Calculations on rock-salt YN [Fm-3m] with PBE+D3(BJ) yield a volume of the conventional unit cell (Z = 4) of 115.4 Å³ and a volume per atom of 14.43 Å³.

With SevenNet-0 (machine-learned potential), we obtain for Cs2FBr [P4/mbm, tetragonal] a volume of the conventional unit cell of 302.6 Å³ and a number of formula units Z of 2.

Calculations on InGdBa2Se5 [Cmc21, orthorhombic] with HSEsol yield a unit cell volume of 1055 Å³, a number of atoms in the cell of 36 and a volume per atom of 29.31 Å³.

With SCAN, we obtain for ScTe [P63/mmc, hexagonal] a volume of the unit cell of 202.8 Å³ and a number of atoms in the cell of 8.

With r²SCAN+rVV10, we obtain for SnNi3 [I4/mmm, tetragonal] a conventional cell volume (Z = 2) of 99.40 Å³ and a volume per atom of 12.43 Å³.

Calculations on Co3MoSi4 [R3, rhombohedral] with r2SCAN yield a conventional cell volume (hexagonal axes, Z = 3) of 282.2 Å³.

Calculations on Y2ON [I41/amd] with r²SCAN+rVV10 yield a conventional cell volume of 225.1 Å³ and a number of atoms in the cell of 16.

Calculations on Ge4SiS6 [Cc, monoclinic] with r²SCAN+rVV10 yield a unit cell volume (Z = 4) of 1041 Å³.